Simulation summary

Q: What does r2SCAN+rVV10 give for Cs3Tm3PuS8 (space group R-3m, rhombohedral)?
A: The Pu local moment (4f moments not included) is 4.00 μ_B.